Calculated properties

Pm5Re2O12 [C2/m] was studied in r2SCAN, where its electron effective mass equals 8.30 m_e.
Within r2SCAN+rVV10, Rb2Na2CdP2 [R-3m] is found to have an electron effective mass of 0.28 m_e.
K2Cd(SeCN)4·2H2O [C2/c] was studied in r2SCAN+rVV10, where its electron effective mass equals 0.92 m_e.
Within r2SCAN, In2SnS4 [Pnma] is found to have an electron effective mass of 0.42 m_e.
Within r2SCAN, CaGdCuSeS2 [Cmcm] is found to have an electron effective mass of 0.83 m_e.
Within HSE06, BaAg2SiSe4 [I222] is found to have an electron effective mass of 0.20 m_e.
ZnCr2Se2S2 [F-43m] was studied in r2SCAN, where its electron effective mass equals 1.00 m_e.
Within r2SCAN+U+rVV10, Tl2FeCl2F2 [C2/m] is found to have an electron effective mass of 0.42 m_e.
Tl2SnZn2Te4 [C2/m] was studied in SCAN+rVV10, where its electron effective mass equals 0.22 m_e.
BaCdPt2O6 [Amm2] was studied in LDA, where its electron effective mass equals 1.22 m_e.
ordered Bi2Se0.5S2.5 [C2/m] was studied in r2SCAN+rVV10, where its electron effective mass equals 0.22 m_e.
Within BEEF-vdW, Cu4Zn2SiGeS8 [C2] (+1% uniaxial strain along [010]) is found to have an electron effective mass of 0.22 m_e.
Within r2SCAN+rVV10, CeSbBr6 [C2/m] is found to have an electron effective mass of 4.00 m_e.
CaPrO(BO3) [Pnma] was studied in r2SCAN, where its electron effective mass equals 0.63 m_e.
ordered CaAl0.75Ga0.25AsO [P1] was studied in HSE06, where its electron effective mass equals 0.24 m_e.
Hf2GeSiO8 [P2/m] was studied in TPSS, where its electron effective mass equals 0.44 m_e.
Ca2RuH6 [Fm-3m] was studied in r2SCAN, where its electron effective mass equals 0.72 m_e.
Within LAK, Ge5S2SeTe2 [I4mm] is found to have an electron effective mass of 0.23 m_e.
Within r2SCAN+rVV10, C10H4Br4N2 [Cc] is found to have an electron effective mass of 5.60 m_e.
Within r2SCAN+D3(BJ), InSiS3 [C2/m] is found to have an electron effective mass of 0.45 m_e.
Within r2SCAN, without spin-orbit coupling, over all directions, Ag2GeO3 [P212121] is found to have an electron effective mass of 0.52 m_e.
Within r2SCAN, RaYF5 [C2/c] is found to have an electron effective mass of 0.57 m_e.
AlGa7Ge4O20 [P2] was studied in r2SCAN, where its electron effective mass equals 0.32 m_e.
In2Te2ClBr [Cm] was studied in r2SCAN+rVV10+SOC, where its electron effective mass equals 0.33 m_e.